Simulation summary

GdPtGe (space group Pnma)
functional: r²SCAN
elastic stiffness C11: 177 GPa
elastic stiffness C12: 69.7 GPa
elastic stiffness C13: 80.0 GPa
elastic stiffness C22: 223 GPa
elastic stiffness C23: 120 GPa
elastic stiffness C33: 207 GPa

Hf3AlB8 (space group P6/mmm)
functional: r²SCAN
elastic stiffness C11: 610 GPa
elastic stiffness C12: 56.5 GPa
elastic stiffness C13: 88.4 GPa
elastic stiffness C33: 434 GPa
elastic stiffness C44: 92.6 GPa

Nb2WSe2S4 (space group Cm)
functional: r2SCAN+rVV10
elastic stiffness C44: 10.4 GPa
elastic stiffness C55: 10.3 GPa
elastic stiffness C66: 68.9 GPa
elastic stiffness C15: -0.9 GPa
elastic stiffness C25: 0.9 GPa
elastic stiffness C35: -0.2 GPa

Sr$_{10}$Fe$_{5}$WMo$_{4}$O$_{30}$ (space group P$\bar{1}$, triclinic)
functional: r2SCAN+U
elastic stiffness C24: 6.2 GPa
elastic stiffness C25: 6.8 GPa
elastic stiffness C26: 7.2 GPa
elastic stiffness C34: -2.2 GPa
elastic stiffness C35: -6.1 GPa
elastic stiffness C36: -6.6 GPa